formula	space group	method	result
Bi2 O3	No. 62	r²SCAN+rVV10	unit cell volume 319.6 Å³; number of formula units Z 4; volume per atom 15.98 Å³
Eu2O2(SO4)	C2/c	GGA-PBE	unit cell volume 463.0 Å³; number of formula units Z 4
Eu2 S4 Si1	No. 11	r2SCAN meta-GGA	unit cell volume 331.4 Å³; number of atoms in the cell 14
Os3 Ta3 V2	No. 25	r2SCAN meta-GGA	unit-cell volume 123.6 Å³; number of formula units Z 1; volume per atom 15.45 Å³
Ti3Co3BP2	P-62m	r2SCAN meta-GGA	unit cell volume 104.0 Å³; number of atoms in the cell 9; volume per atom 11.56 Å³
In3 Sc1 Zr2	No. 65	PET-MAD-S 1.6 (machine-learned potential)	unit cell volume 263.2 Å³; number of formula units Z 2
Li2ZnIn2	R-3m	r2SCAN meta-GGA	unit cell volume (hexagonal axes) 281.2 Å³; number of formula units Z 3; volume per atom 18.75 Å³
Cd1 Cu2 Ge1 S3 Se1	No. 8	HSE06 hybrid DFT	unit cell volume 334.1 Å³; number of formula units Z 2
Ge1 O8 Si2 Sn1	No. 65	r2SCAN meta-GGA	conventional cell volume 220.4 Å³; number of formula units Z 2
Ag2CdSiTe4	I-42m	GGA-PBEsol	volume of the conventional unit cell (16 atoms) 488.3 Å³
Ti	Im-3m	CHGNet 0.3.0 (machine-learned potential)	unit cell volume 34.97 Å³; number of atoms in the cell 2
Li1 Mg7	No. 187	MACE-MPA-0 (machine-learned potential)	volume of the unit cell 179.5 Å³; number of formula units Z 1
CuMg4O5	I4/mmm	r2SCAN meta-GGA	unit cell volume (Z = 2) 185.8 Å³
Mn1 O6 Sn1 Sr2	No. 87	SevenNet-0 (machine-learned potential)	unit cell volume 253.6 Å³; number of atoms in the cell 20
Pb1 Se1	No. 63	r²SCAN+rVV10	unit cell volume (Z = 4) 226.2 Å³
Au1 Bi3	No. 123	r2SCAN meta-GGA	cell volume 124.1 Å³; number of formula units Z 1
zincblende GaN	-	GGA-PBE	unit cell volume (8 atoms) 94.08 Å³; volume per atom 11.76 Å³
Li2 O6 Te1 Zr1	No. 146	r2SCAN meta-GGA	unit cell volume (hexagonal axes, 30 atoms) 321.3 Å³
Ir3 Se8	No. 148	r2SCAN meta-GGA	unit cell volume (hexagonal axes) 653.4 Å³; number of atoms in the cell 33; volume per atom 19.80 Å³
Ir1 O12 Ru1 Sr8	No. 148	r2SCAN meta-GGA	unit-cell volume (hexagonal axes) 983.6 Å³; number of formula units Z 3
half-Heusler TiNiGe	-	r²SCAN+rVV10	unit cell volume (Z = 4) 176.6 Å³
ordered In0.5Al0.5Sb	No. 115	TPSS	unit cell volume (4 atoms) 130.8 Å³
HfPt2Si2	I4/mmm	optB88-vdW	unit cell volume (Z = 2) 163.6 Å³
Ca2MgPbGe2	P-4m2	revPBE	unit cell volume 178.9 Å³; number of atoms in the cell 6